crystal; space group; functional; volume [Å³/atom]
ZnHg2MgCd2S6; No. 8; r²SCAN+D4; 23.8
ordered Ba0.6Ca0.4; No. 161; r²SCAN; 58.1
InCuY; No. 189; PET-OMat-S (machine-learned potential); 21.2
Zn2Sb2S5; No. 36; r²SCAN+rVV10; 23.0
ordered Sc0.5Al0.5N; No. 10; PBEsol; 9.8
CaSiF6; R-3; r²SCAN+rVV10; 12.5
Ru2SmB2; No. 70; r²SCAN; 14.6
Au2Y; No. 139; PBEsol; 20.2